Within DFT (r2SCAN), Co5Al (Cmmm, no. 65) is found to have a Co–Co nearest-neighbor distance of 2.42 Å and a minimum cobalt–aluminum bond distance d_min of 2.53 Å.

Within r2SCAN+U, TiV3O8 (P1, no. 1) (T/K = 600) is found to have an a-axis lattice thermal conductivity of a single 100 nm grain of 4.0 W/m-K, a κL ∥ b (within one 100 nm grain) of 3.1 W/m-K and a grain-interior phonon thermal conductivity parallel to c at 100 nm grain size of 3.2 W/m-K.

Nb4MoC2N3 (P-6m2, no. 187) was studied in hybrid DFT (HSE06), where its DOS near EF (about ±0.2 eV) equals 0.287 states/eV per atom.

Within r2SCAN with the gap of HSE06, with independent particles, PbAl2S4 (Cccm, no. 66) is found to have an optical constant k of the film at 532 nm of 0.00 and a film refractive index at 532 nm of 2.60.

Within r2SCAN+rVV10, SnH2I2 (C2/m, no. 12) is found to have an electron band mass of 0.54 m_0.

RhCoHgGa (F-43m, no. 216) was studied in MACE-MPA-0 (machine-learned potential), where its cell volume per atom equals 15 Å3/atom.

Cr2Ti4O11 (P-1, no. 2) was studied in r2SCAN+U, where its average Bader volume per Cr atom equals 7.7 Å³, its average Bader volume per Ti atom equals 6.8 Å³ and its average Bader volume per O atom equals 12.1 Å³.

Within DFT (r2SCAN), Ti6WRh5 (Cmmm, no. 65) is found to have a position of the reflectivity dip of 400 nm and a reflectance at the local minimum of the reflection spectrum of 49 %.

RaVSe3 (Cmc21) was studied in r2SCAN+rVV10, where its total magnetic moment per atom equals 0.2 μB per atom.

Within DFT (r2SCAN), MgBeSn2P2As2 (P1, no. 1) (under biaxial strain of +3% in the (001) plane) is found to have a minimum optical phonon frequency ω_min at the Γ point (imaginary modes negative) of 85.23 cm⁻¹.

NaGdF4 (P1) was studied in DFT (r2SCAN) (remark: the magnetic order is undecided), where its total magnetic moment per atom equals 1.2 μB per atom.

Ag6Au2Se3S (C2, no. 5) was studied in r2SCAN shifted to the HSE06 gap, where its computed absorption onset relative to the band gap equals 0.16 eV, its absorption threshold for vertical transitions at α = 10 μm⁻¹ equals 1.65 eV, its direct optical absorption coefficient α at λ = 589 nm equals 21 per μm and its limiting efficiency of a 0.5-micrometre-thick solar cell based on the direct absorption spectrum equals 26.3 %.

K2PdF6 (P-3m1, no. 164) was studied in DFT (r2SCAN), where its αe equals 11.8 and its effective longitudinal optical phonon frequency equals 29 meV.

F-43m InP(110) on Pnnm OsSb2(010) was studied in r2SCAN+rVV10 with HSE06 band edges, where its ΔEv (InP relative to OsSb2) equals -0.114 eV and its ΔEc (InP relative to OsSb2) equals 0.383 eV.

Within r2SCAN+rVV10, tetragonal FeGa3(101) covered by cubic HfPdSn(110) is found to have an ideal work of separation of 2.99 J/m^2 and a closest atomic contact across the interface of 2.37 Å.

Within r2SCAN+rVV10, Rb3NaTe2 (Ibam) is found to have a Bader partial charge averaged over Rb sites of 0.76 e, a Bader partial charge averaged over Na sites of 0.81 e and a Bader partial charge averaged over Te sites of -1.54 e.

A Tb substitutional on Mg (Tb(Mg)) in alpha-Mg3Bi2 (Wyckoff 1a (0, 0, 0), at the chemical potential limit that most favors the defect) was studied in r2SCAN+rVV10 with HSE06 band edges (remark: further charges may be stable), where its formation energy E_f of the defect with charge +1 for a Fermi level at the top of the valence band equals -0.07 eV.

Within MS2, V3Pd (Cmmm, no. 65) is found to have a DOS near EF (about ±0.2 eV) of 1.073 states/eV per atom and a mean carrier speed at the Fermi energy of 3.076 10⁵ m/s.

Within DFT (r2SCAN), Sr2In7Ga (P-4m2, no. 115) is found to have a strontium 4d density of states at the Fermi energy per eV per strontium atom of 0.16, an indium 5s density of states at the Fermi energy per eV per indium atom of 0.042, an indium 5p density of states at the Fermi energy per eV per indium atom of 0.18, a gallium 4s density of states at the Fermi energy per eV per gallium atom of 0.064 and a gallium 4p density of states at the Fermi energy per eV per gallium atom of 0.17.

ScTaMn4 (R3m, no. 160) was studied in DFT (r2SCAN), where its electronic DOS at the Fermi energy equals 0.55 per eV per atom.

Within HISS, HfFe2 (Fd-3m) is found to have a DOS near EF (about ±0.2 eV) of 0.260 states/eV per atom, a spin polarization ratio near the Fermi energy of 36.86 % and a largest single-site spin moment (m_max) of 2.869 μ_B.

A neutral Sn vacancy (V(Sn)) (next to 3 C and 1 Si) in Sn2Si7C (R3m, no. 160) (40-atom cell, chemical potentials of the pure elements) was studied in r2SCAN+rVV10+SOC (remark: doubtful: it includes the strain energy of another functional's geometry), where its formation energy E_f equals 4.1 eV.

Within r2SCAN+rVV10, rhombohedral B(10-11) covered by trigonal CaSb2O6(11-20) is found to have an ideal work of separation of 4.15 J/m^2 and a closest atomic contact across the interface of 1.41 Å.

Within r2SCAN with HSE06 band edges, a Sr substitutional on Ag (Sr(Ag)) in CaAgScS3 (P21/m, no. 11) (growth conditions most conducive to defect formation) is found to have a formation energy E_f of the defect with charge +1 for a Fermi level at the top of the valence band of 2.18 eV and a formation energy E_f of the defect with charge 0 for a Fermi level at the top of the valence band of 3.72 eV.

Electrons in YNiSb (F-43m) was studied in r2SCAN + spin-orbit coupling (remark: The undoped crystal's own electrons and holes change the coefficient by 10 μV/K or more up to 10¹⁹ per cm³ at 600 K and up to 10²⁰ at 900 K, and the second set's often at heavier doping and lower temperature too. Those values, of which some even have their sign reversed, hang on the gap, and on giving electrons and holes the same relaxation time. HSE06 gives these bands a gap of 0.39 eV), where its thermopower at 900 K for a doping level of 1e+18 cm⁻³ equals 13 uV/K, its thermopower at 900 K for a doping level of 1e+19 cm⁻³ equals -58 uV/K, its thermopower at 900 K for a doping level of 1e+20 cm⁻³ equals -292 uV/K and its thermopower at 900 K for a doping level of 1e+21 cm⁻³ equals -150 uV/K.

Sr4MgPd (C2/c, no. 15) was studied in DFT (r2SCAN), where its EFG tensor eigenvalue Vzz for Mg equals -0.54 ×10²¹ V/m², its EFG asymmetry parameter η at the Mg site equals 0.03, its Mg quadrupolar coupling constant CQ (absolute value) equals 2.58 MHz, its highest nuclear quadrupole resonance frequency of magnesium equals 0.775 MHz, its EFG tensor eigenvalue Vzz for Pd equals 6.34 ×10²¹ V/m² and its EFG asymmetry parameter η at the Pd site equals 0.74.

Within DFT (LDA), AlPSiS (P3m1, no. 156) is found to have a formation energy of -0.5 eV atom⁻¹.

The (110) surface of HfAu5Zn4 (P4/mmm, no. 123) (8.8 Å thin film) was studied in DFT (r2SCAN), where its work function Φ equals 4.6 eV.

Within PET-OMat-S (machine-learned potential), Pb2MgSn2Te5 (R-3m, no. 166) is found to have an elastic constant C44 of 27.96 GPa, a Poisson's ratio (Voigt–Reuss–Hill average) of 0.295, an aggregate compressional wave velocity VP of 3.075 km/s, a vt (polycrystal) of 1.657 km/s and an elastic Debye temperature θD of 172.2 K.

SnP (I4mm) was studied in DFT (r2SCAN), where its root mean square Fermi velocity equals 13.90 10⁵ m/s, its ωp,a equals 8.85 eV, its ωp,b equals 8.85 eV and its ħω_p,c equals 2.88 eV.

Cs2SrMnI4Br2 (I4/mmm) was studied in hybrid DFT (HSE06), where its computed band gap equals 4.1 eV.

Within hybrid DFT (HSE06), Ge3P4 (P-43m) is found to have a total magnetic moment per atom of 0.0 μB per atom.